[MACE-MPA-0 (machine-learned potential)] Sn2AgNi3Sb (Cm, monoclinic), -3% biaxial strain in the (100) plane: mean atomic volume = 17.5 Å³/atom